Computed values

TlKCl4 (I4_1/a)
functional: PET-MAD-S 1.6 (machine-learned potential)
volume of the unit cell: 739.5 Å³
number of formula units Z: 4

Tl2ZnSe4 (P-42m)
functional: GGA-PBEsol
unit cell volume: 192.8 Å³
number of atoms in the cell: 7

InAg (P2_1/m)
functional: r²SCAN
unit cell volume (4 atoms): 83.76 Å³

InZnY4 (P4/mmm)
functional: r²SCAN
volume of the conventional unit cell (6 atoms): 166.9 Å³
volume per atom: 27.82 Å³

U2KS2F4 (I4/mmm)
functional: r²SCAN
unit cell volume (Z = 2): 313.7 Å³

elpasolite ScNaCs2Br6
functional: r2SCAN+rVV10
unit cell volume: 1322 Å³
number of atoms in the cell: 40

monoclinic HfO2 (P21/c)
functional: PET-MAD-S 1.6 (machine-learned potential)
unit cell volume (12 atoms): 138.8 Å³

Pt2Rh2LaSm (Imm2)
functional: MACE-MPA-0 (machine-learned potential)
unit cell volume (12 atoms): 232.7 Å³
volume per atom: 19.39 Å³

Ti2MgB6 (R-3m)
functional: GGA-PBE
unit cell volume (hexagonal axes, 27 atoms): 239.2 Å³

Hg8SeTe7 (P-42m)
functional: PET-MAD-S 1.6 (machine-learned potential)
volume of the unit cell: 557.0 Å³
number of formula units Z: 1

TlFeCO6Se (P31c)
functional: r2SCAN+U+rVV10
unit cell volume: 275.2 Å³
number of formula units Z: 2

Mo5W (C2/m)
functional: HSE06
cell volume: 185.8 Å³
number of atoms in the cell: 12

Al6AuNiPt2 (P3m1)
functional: MACE-MPA-0 (machine-learned potential)
unit cell volume (10 atoms): 158.7 Å³

molybdenum monocarbide (P6_3/mmc)
functional: GGA-PBE
volume of the unit cell: 41.96 Å³
number of atoms in the cell: 4
volume per atom: 10.49 Å³

YZn3PAs2 (P-6m2)
functional: PET-MAD-S 1.6 (machine-learned potential)
unit cell volume: 180.9 Å³
number of atoms in the cell: 7
volume per atom: 25.84 Å³

Mn7O8 (I4/mmm)
functional: PBE+U
unit-cell volume (30 atoms): 351.6 Å³

Mo2CoNi (I4/mmm)
functional: r²SCAN
unit cell volume (8 atoms): 103.7 Å³

Bi4Ca10O3 (I4/mmm)
functional: r2SCAN+rVV10
conventional cell volume (Z = 2): 819.4 Å³

W2O3I4 (C2/m)
functional: SCAN+rVV10
unit cell volume: 924.8 Å³
number of formula units Z: 4

Bi6Y5Lu (C2/m)
functional: PET-OMAD-S (machine-learned potential)
unit cell volume: 725.9 Å³
number of formula units Z: 2

GeAs2Te4 (R-3m)
functional: LDA
volume of the unit cell (hexagonal axes, Z = 3): 559.5 Å³

Sn4CuPd3La2 (P-4m2)
functional: r²SCAN
unit cell volume (Z = 1): 224.6 Å³

Mg8SeTe7 (Pmm2)
functional: HSE06
unit cell volume: 523.9 Å³
number of formula units Z: 1
volume per atom: 32.74 Å³

ScMoFe (Imma)
functional: SevenNet-0 (machine-learned potential)
unit-cell volume: 198.8 Å³
number of formula units Z: 4

RuAuO2 (Cmc2_1)
functional: r²SCAN
conventional cell volume: 1208 Å³
number of formula units Z: 24
volume per atom: 12.58 Å³

VZr3C2N2 (P-6m2)
functional: rev-vdW-DF2
volume of the conventional unit cell (Z = 1): 91.06 Å³

CdLa3N (Pm-3m)
functional: r2SCAN+rVV10
cell volume: 133.6 Å³
number of formula units Z: 1
volume per atom: 26.72 Å³

K2HgSn (Cmcm)
functional: r²SCAN
unit cell volume (Z = 4): 601.9 Å³

Ni6PtFe (Cmcm)
functional: GGA-PBEsol
unit cell volume: 357.3 Å³
number of atoms in the cell: 32

YBa4AsO8 (Cmmm)
functional: LDA
cell volume V (28 atoms): 434.3 Å³

selenium oxydifluoride (P2_1/m)
functional: PBEsol+D3
remark: doubtful: it relaxed to a cell whose proportions differ from the given one's by over 8%
unit cell volume (8 atoms): 115.3 Å³

Al2AsP (Cm)
functional: MACE-MPA-0+D3(BJ) (machine-learned potential)
unit-cell volume: 170.8 Å³
number of formula units Z: 2
volume per atom: 21.35 Å³